| crystal | space group | method | heat capacity at constant pressure at 300 K by a learned potential [J/(mol K)] | lab value |
|---|---|---|---|---|
| LiScSiO₄ | Pnma | a learned potential, quasi-harmonic to first order, at constant pressure, without any electrons' part, on a structure that the potential relaxed and DFT didn't | 121.1 | - |
| Y₂Cu₃GaO₆ | C2/m | a learned potential, quasi-harmonic to first order, at constant pressure, without any electrons' part, on a structure that the potential relaxed and DFT didn't | 240 | - |
| CoB (cobalt monoboride) | Pnma | a learned potential, quasi-harmonic to first order, at constant pressure, without any electrons' part, on a structure that the potential relaxed and DFT didn't | 36.4 | heat capacity = 34.6 J/(mol K) (B27, 298 K) |
| Ni3CoO4 | I4/mmm | a learned potential, quasi-harmonic to first order, at constant pressure, without any electrons' part, on a structure that the potential relaxed and DFT didn't | 165.6 | - |
| Hf3ZrN4 | Pm-3m | a learned potential, quasi-harmonic to first order, at constant pressure, on a structure that the potential relaxed and DFT didn't | 158.4 | - |
| Cs₂SrNiF₆ | Fm-3m | a learned potential, quasi-harmonic to first order, at constant pressure, on a structure that the potential relaxed and DFT didn't | 232 | - |
| YGeSbO₆ | P312 | a learned potential, quasi-harmonic to first order, at constant pressure, without any electrons' part, on a structure that the potential relaxed and DFT didn't | 161.1 | - |
| B2 ScPd | - | a learned potential, quasi-harmonic to first order, at constant pressure, without any electrons' part, on a structure that the potential relaxed and DFT didn't | 48.6 | - |